First-principles data

We ran SevenNet-0 (machine-learned potential) on KSnO3 (P4mm) and found that its cell volume V (5 atoms) is 87.44 Å³ and its volume per atom is 17.49 Å³.

When Y3Ni3Al3H (P-6) is calculated with r²SCAN, the volume of the conventional unit cell (Z = 1) is 165.1 Å³.